We ran PET-MAD-S 1.6 (machine-learned potential) on B31 nickel monosilicide and found that its unit-cell volume is 95.49 Å³ and its number of formula units Z is 4.